DFT results

Q: What does GGA-PBEsol give for orthorhombic ReZrSe4 in Cmmm, #65?
A: The cell volume is 278.0 Å³ and the number of formula units Z is 2.

Q: What does mBEEF give for MgFe3O4 in Pm-3m?
A: The unit cell volume (Z = 1) is 77.82 Å³.

Task: estimate the r2SCAN+rVV10 result for monoclinic Rb2CaUS4 in P2/m, #10.
Answer: unit cell volume 222.6 Å³ and number of formula units Z 1

Q: What does r2SCAN meta-GGA give for tetragonal Cd3BeS4 in I-42m, #121?
A: The volume of the unit cell (Z = 2) is 352.5 Å³ and the volume per atom is 22.03 Å³.

Task: estimate the r2SCAN meta-GGA result for hexagonal La3MnFeS7 in P6_3, #173.
Answer: cell volume (Z = 2) 549.1 Å³ and volume per atom 22.88 Å³

Task: estimate the r2SCAN meta-GGA result for Ca2NiCuH6 in Fm-3m.
Answer: unit cell volume 356.4 Å³ and number of atoms in the cell 40

Q: What does DFT-LDA give for orthorhombic Sr2YScAg4Zn2 in C222, #21?
A: The conventional cell volume is 445.8 Å³ and the number of formula units Z is 2.

Task: estimate the HSEsol result for cubic NbAgCu4 in F-43m, #216.
Answer: volume of the conventional unit cell (24 atoms) 314.2 Å³

Q: What does PET-OMat-S (machine-learned potential) give for rhombohedral CoFe in R-3m, #166?
A: The volume of the unit cell (hexagonal axes) is 67.94 Å³, the number of atoms in the cell is 6 and the volume per atom is 11.32 Å³.

Task: estimate the r2SCAN+U result for rhombohedral MgNi2CoO6 in R3, #146.
Answer: unit cell volume (hexagonal axes, Z = 3) 276.6 Å³

Q: What does rigid-ion Morse (force field) give for SnGeSi4O12 in C2?
A: The unit-cell volume is 513.9 Å³ and the number of atoms in the cell is 36.

Task: estimate the GGA-PBEsol result for orthorhombic In2AlSb2As in Imm2, #44.
Answer: unit-cell volume 364.3 Å³ and number of atoms in the cell 12

Task: estimate the GGA-PBEsol result for tetragonal ordered Cs0.75K0.25Cl0.5I0.5 in I4/mmm, #139.
Answer: volume of the conventional unit cell (16 atoms) 754.6 Å³ and volume per atom 47.16 Å³

Q: What does r2SCAN meta-GGA give for tetragonal Mg2CrPt9 in P4/mmm, #123?
A: The unit cell volume (Z = 1) is 180.5 Å³.

Task: estimate the r2SCAN+rVV10 result for CsGeH in P21/m.
Answer: cell volume V 162.7 Å³ and number of formula units Z 2

Q: What does DFT-LDA give for rhombohedral ordered Mg0.25Cd0.75S0.5Se0.5 in R3m, #160?
A: The cell volume V (hexagonal axes, 24 atoms) is 486.0 Å³.

Task: estimate the GGA-PBEsol result for rhombohedral HgGa2Se2 in R-3m, #166.
Answer: volume of the conventional unit cell (hexagonal axes) 394.3 Å³ and number of atoms in the cell 15

Q: What does r2SCAN meta-GGA give for cubic TiGe in Fm-3m, #225?
A: The volume of the unit cell is 138.6 Å³, the number of formula units Z is 4 and the volume per atom is 17.32 Å³.

Q: What does PBE+U give for tetragonal CdNi2GeO5 in P4/nmm, #129?
A: The volume of the unit cell is 217.8 Å³, the number of atoms in the cell is 18 and the volume per atom is 12.10 Å³.

Task: estimate the r2SCAN+rVV10 result for monoclinic Na2HgSiTe4 in C2, #5.
Answer: cell volume (Z = 2) 517.4 Å³

Q: What does r2SCAN meta-GGA give for SrIrGe3 in I4mm?
A: The conventional cell volume is 202.7 Å³, the number of atoms in the cell is 10 and the volume per atom is 20.27 Å³.

Q: What does rev-vdW-DF2 give for Mg2PN3 in Cmc21?
A: The unit cell volume (Z = 4) is 261.3 Å³.

Task: estimate the MACE-MPA-0 (machine-learned potential) result for M'-YTaO4 in P2/c.
Answer: unit cell volume 152.8 Å³ and number of formula units Z 2

Q: What does rVV10 give for triclinic C10H14O4Pt in P-1, #2?
A: The unit cell volume is 265.6 Å³, the number of atoms in the cell is 29 and the volume per atom is 9.160 Å³.